Computed values

Al₂CuAgS₄ in I4̄2m, tetragonal was studied in r2SCAN, where its frequency of the highest polar LO mode equals 495 cm-1.
Mo₃Bi₁₀O₂₄ in C2, monoclinic was studied in r2SCAN, where its frequency of the highest polar LO mode equals 906 cm-1.
Within r2SCAN and HSE06, Gd2TiO5 in P21/c is found to have a frequency of the highest polar LO mode of 856 cm-1.
Within r2SCAN+rVV10 and HSE06, BaN in C2/m, monoclinic is found to have a frequency of the highest polar LO mode of 433 cm-1.
InScTe₃ in Cmc2₁, orthorhombic was studied in r2SCAN and r2SCAN+rVV10, where its frequency of the highest polar LO mode equals 241 cm-1.
PbFe₃PO₁₄SH₆ in R3m, rhombohedral was studied in r2SCAN+U and HSE06, where its frequency of the highest polar LO mode equals 3548 cm-1.
CdTl₄I₆ in P4/mnc, tetragonal was studied in r2SCAN and r2SCAN+rVV10, where its frequency of the highest polar LO mode equals 160 cm-1.
Within r2SCAN, HfBaGe₂O₇ in C2, monoclinic is found to have a frequency of the highest polar LO mode of 872 cm-1.
Within r2SCAN and r2SCAN+rVV10, Cs4SrSn3Se9 in R3 is found to have a frequency of the highest polar LO mode of 265 cm-1.
Within r2SCAN and HSE06, bandylite (CuBO₄H₄Cl) is found to have a frequency of the highest polar LO mode of 3584 cm-1.
Li₂SeO₄·H₂O in P2₁, monoclinic was studied in r2SCAN, where its frequency of the highest polar LO mode equals 3676 cm-1.
α-CsCl in Pm3̄m, cubic was studied in r2SCAN and r2SCAN+rVV10, where its frequency of the highest polar LO mode equals 166 cm-1. In the lab, it shows a zone-centre LO phonon of 165 cm⁻¹ (CsCl type, infrared reflectivity oscillator fit).
Within r2SCAN, Al₄CON₂ in I4̄2m, tetragonal is found to have a frequency of the highest polar LO mode of 945 cm-1.
Within r2SCAN+U and HSE06, CrMn₃La₃SrO₁₂ in R3, rhombohedral is found to have a frequency of the highest polar LO mode of 727 cm-1.
Ni₄ZnO₅ in C2/m, monoclinic was studied in r2SCAN+U and HSE06, where its frequency of the highest polar LO mode equals 588 cm-1.